First-principles data

SrV3O7 [Pmmn] by HSE06 => calculated maximum gap around the Fermi energy 3.551 eV, calculated ε(lowest unoccupied) − ε(highest occupied) 3.551 eV, maximum atom-resolved spin moment 0.788 μB